DFT results

According to r²SCAN, Mg5PdCu4 [P4/mmm] has an occupation n_4d per Pd atom of 9.7, a centroid of the occupied Pd 4d PDOS (E_F = 0) of -3.23 eV, an occupation n_3d per Cu atom of 9.9 and a centroid of the occupied Cu 3d PDOS (E_F = 0) of -3.15 eV.
At the r2SCAN+rVV10 level, C24H18CuN8O2 [P-1] shows a single-crystal elastic constant C11 of 23.8 GPa, a single-crystal elastic constant C12 of 9.0 GPa, a single-crystal elastic constant C13 of 8.0 GPa, a single-crystal elastic constant C22 of 31.4 GPa, a single-crystal elastic constant C23 of 22.0 GPa and a single-crystal elastic constant C33 of 36.5 GPa.
According to r²SCAN, NiCoAs [Amm2] has a net spin moment of 0.0 μB per atom.
At the r2SCAN+U level, FeMn7O10Cl3 [Fm-3m] shows an EFG tensor eigenvalue V_zz for Fe of 0.00 ×10²¹ V/m², an EFG tensor eigenvalue V_zz for Cl of 5.78 ×10²¹ V/m², an EFG asymmetry parameter η at the Cl site of 0.00, a magnitude of the Cl quadrupole coupling constant of 11.4 MHz and a maximum chlorine nuclear quadrupole resonance (NQR) frequency of 5.71 MHz.
According to r²SCAN, CuAu-ordered copper aluminum disulfide has an energy above hull (E_hull) of 13 meV/atom, an atomisation energy per atom of 4.31 eV per atom and a mass per unit volume of 3.50 g cm⁻³. When CuAlS2 (chalcopyrite, I-42d) is measured, the density is 3.47 g/cm³.
At the r2SCAN+rVV10 level, La6GeAs2Te3 [C2/m] shows a La–Ge nearest-neighbor distance of 3.04 Å, a La–As nearest-neighbor distance of 3.05 Å and a La–Te nearest-neighbor distance of 3.28 Å.
According to r2SCAN+rVV10 shifted to the HSE06 gap, C17H14AgClN2O5 [P21/m] has a calculated optical absorption onset relative to E_g of 0.10 eV, an optical absorption edge at 10 μm⁻¹ (direct transitions only) of 3.50 eV, a direct absorption coefficient at 589 nm of 0.00 per μm and a theoretical maximum power conversion efficiency of a 0.5 μm thick solar cell from direct absorption of 7.4 %.
According to r2SCAN+D3(BJ), Ge replacing Ta (GeTa) in rhombohedral TaBiBa2O6 (sublattice concentration 1/4) (remark: doubtful) has a total spin magnetic moment of the cell of 1 μ_B.
According to rVV10, Sn2S2SeTe [P3m1] (remark: without LO-TO splitting) has a maximum zone-center phonon frequency (no LO-TO splitting) of 283 cm^-1.
At the r²SCAN level, GaPt2NiFe4(101) [I4/mmm] shows a γ_surf of 1.9 J m⁻².
According to r²SCAN, WCoCa2O6 [P21/c] (AFM stacking of FM (001) layers) has a net spin moment of 0.0 μB per atom.
According to r2SCAN+DMFT at 600 K with J = 1 eV and a fixed double counting, paramagnetic, Fe2NiS3 [R-3c] (j: 1.0, double counting: fixed, bands: r2scan, kelvin: 600) has a band gap of the paramagnetic state from DMFT of 0.0 eV, a largest PM-state long-lived site magnetic moment along one axis calculated with DMFT of 2.17 μ_B and a maximum DMFT instantaneous local moment √⟨m_z²⟩ of 2.59 μ_B.
According to r2SCAN+rVV10, TcBaBr6 [C2/m] has a valence-band separation E_v1 − E_v2 within the VBM spin channel of 0.27 eV.
According to PBEsol, BiHgOSe [C2] has a lattice parameter along the a axis of 5.547 Å, a b of 5.525 Å, a lattice parameter c of 11.64 Å, a mass per unit volume of 9.597 g cm⁻³, an average nearest-neighbor distance ⟨d_NN⟩ of 2.408 Å and a conventional unit-cell parameter β of 101.8 °.
According to r2SCAN+rVV10, GaInCuAgTe4 [I-4] has an energy above hull (E_hull) of 5 meV/atom, an atomisation energy per atom of 3.19 eV per atom, a mass per unit volume of 6.00 g cm⁻³ and a formation energy E_f calculated with spin–orbit coupling (SOC) of -0.310 eV per atom.
According to r²SCAN, MgNpS3 [P21/m] has a heat of formation of -1.7 eV per atom.